Computed values

## BiSnSbO6 (space group P312, #149), point defect Zr_Bi, in the growth environment that most promotes this defect
r²SCAN with HSE06 band edges results
formation energy with Fermi level in mid gap: 1.05 eV

## P2TeS6 (space group R3), S vacancy, site 9b at 0 0.68 0.14, in the growth that favours it most
r²SCAN+rVV10 with HSE06 band edges results
remark: From another starting structure this defect rearranged the whole cell, so a lower form exists, its energies are upper limits, and its levels may be wrong
formation energy with Fermi level in mid gap: 0.79 eV

## 3R-molybdenum(IV) selenide (space group R3m, #160), point defect Mo_i, in the growth environment that most promotes this defect
r²SCAN+rVV10 with HSE06 band edges results
formation energy with Fermi level in mid gap: 3.54 eV

## K4Er3ScO8 (space group R-3m, #166), point defect K_Er, in the growth environment that most promotes this defect
r²SCAN with HSE06 band edges results
remark: further charges may be stable
formation energy with Fermi level in mid gap: -0.07 eV

## LiTiF5 (space group C2/c, #15), point defect H_i, in the growth environment that most promotes this defect
r²SCAN with HSE06 band edges results
formation energy with Fermi level in mid gap: -0.63 eV

## scandium carbodiimide (space group R-3c, #167), point defect S_N, in equilibrium with the competing phases the host would decompose into
r²SCAN with HSE06 band edges results
formation energy with Fermi level in mid gap: 2.13 eV

## ZrSnS3 (space group Pnma), In on Sn's site, in the growth that favours it most
r²SCAN+rVV10 with HSE06 band edges results
formation energy with Fermi level in mid gap: 0.85 eV

## YCuSe2 (space group C2/m), Cu on Y's site, in the growth that favours it most
r²SCAN with HSE06 band edges results
remark: further charges may be stable
formation energy with Fermi level in mid gap: 0.41 eV

## Sr6Sc2Al4O15 (space group C2), La on Sr's site, site 2b at 0 0.94 0.5, in the growth that favours it most
r²SCAN with HSE06 band edges results
remark: further charges may be stable
formation energy with Fermi level in mid gap: -1.30 eV

## diamond cubic elemental silicon (space group Fd-3m, #227), point defect W_Si, in the growth environment that most promotes this defect
r²SCAN with HSE06 band edges results
remark: further charges may be stable
formation energy with Fermi level in mid gap: 4.54 eV

## tungsten sulfide selenide (space group P-3m1, #164), point defect Se_W, in the growth environment that most promotes this defect
r²SCAN+rVV10 with HSE06 band edges results
formation energy with Fermi level in mid gap: 3.75 eV

## ordered Hf0.75Zr0.25O2 (space group P1, #1), point defect O_i, in the growth environment that most promotes this defect
r²SCAN with HSE06 band edges results
formation energy with Fermi level in mid gap: 1.38 eV

## BaZn2(AsO4)2 (space group P2_1/c, #14), point defect N_O, 4e site at (0.24, 0.08, 0.82), most favorable growth conditions for the defect
r²SCAN with HSE06 band edges results
formation energy with Fermi level in mid gap: 3.75 eV

## cubic yttrium sesquioxide, point defect Mg_i, in the growth environment that most promotes this defect
r²SCAN with HSE06 band edges results
formation energy with Fermi level in mid gap: -0.15 eV

## Sr3BN3 (space group P4/mmm), Co on Sr's site, site 1a at 0 0 0, in the growth that favours it most
r²SCAN with HSE06 band edges results
formation energy with Fermi level in mid gap: 2.32 eV

## 2H-SnS2 (space group P-3m1), interstitial Sn, in the growth that favours it most
r²SCAN+rVV10 with HSE06 band edges results
remark: further charges may be stable
formation energy with Fermi level in mid gap: 0.27 eV

## β-RbSmMo2O8, point defect Pr_Sm, in the growth environment that most promotes this defect
r²SCAN with HSE06 band edges results
formation energy with Fermi level in mid gap: -0.07 eV

## ordered Mg0.75Cd0.25Te (space group P-43m, #215), point defect Nd_Cd, in the growth environment that most promotes this defect
r²SCAN+rVV10 with HSE06 band edges results
remark: further charges may be stable
formation energy with Fermi level in mid gap: 1.25 eV

## CuAlTeSe (space group Cc), Cu vacancy, in the growth that favours it most
r²SCAN with HSE06 band edges results
formation energy with Fermi level in mid gap: -0.27 eV

## Ca4As3 (space group Pbam, #55), point defect Se_As, 8i site at (0.16, 0.18, 0.23), under the growth conditions most favorable for the defect
r²SCAN+rVV10 with HSE06 band edges results
remark: further charges may be stable
formation energy with Fermi level in mid gap: 0.39 eV

## SiAs4Se8 (space group F-43m), neodymium substitutional on arsenic, optimal growth conditions for forming the defect
r²SCAN+rVV10 with HSE06 band edges results
formation energy with Fermi level in mid gap: 0.71 eV

## KBiS2 (space group R-3m), K on Bi's site, in the growth that favours it most
r²SCAN+rVV10 with HSE06 band edges results
remark: further charges may be stable
formation energy with Fermi level in mid gap: 0.63 eV

## CaNb2O4 (space group Pbcm, #57), point defect Cl_O, Wyckoff 4d, x = 0.49, y = 0.64, z = 0.25, most favourable chemical potentials for this defect
r²SCAN with HSE06 band edges results
remark: further charges may be stable
formation energy with Fermi level in mid gap: 2.69 eV

## molybdenite (moly disulfide) (space group P6_3/mmc, #194), point defect P_S, in the growth environment that most promotes this defect
r²SCAN+rVV10 with HSE06 band edges results
remark: The perfect crystal gains by a distortion that a defect or a carrier set off in another calculation, so it is probably unstable at 0 K, and these numbers are for the undistorted form
formation energy with Fermi level in mid gap: 0.68 eV

## ordered Sc0.25Ga0.75N (space group Cm, #8), point defect H_i, in the growth environment that most promotes this defect
r²SCAN with HSE06 band edges results
formation energy with Fermi level in mid gap: 0.83 eV

## IrPS (space group P2_13, #198), point defect F_S, in the growth environment that most promotes this defect
r²SCAN with HSE06 band edges results
formation energy with Fermi level in mid gap: 1.91 eV

## ordered Hg0.25Cd0.75Se (space group Pmn2_1, #31), point defect F_Se, 4b lattice site, (x, y, z) = (0.25, 0.67, 0.63), growth limit where this defect forms most easily
r²SCAN+rVV10 with HSE06 band edges results
formation energy with Fermi level in mid gap: 0.74 eV